DFT results

With PET-OMat-S (machine-learned potential), we obtain for IrBaSiO$_6$ (space group P312, No. 149) (+4.5% [0001]/[11$\bar{2}$0] shear strain) an energy difference ΔE with respect to the unstrained lattice of 2.681 meV/atom and a stress in shear of 1.318 GPa.

With DFT (LDA), we obtain for magnesium germanium diphosphide (space group I$\bar{4}$2d, No. 122) ((100) biaxial strain, ε = -1%) an energy difference ΔE with respect to the unstrained lattice of 1.372 meV/atom and an avg. in-plane stress (+ = tension) of -1.007 GPa.